We ran r2SCAN on Sc2ZrZn in P4mm and found that its magnetic moment is 0.0 μB per atom.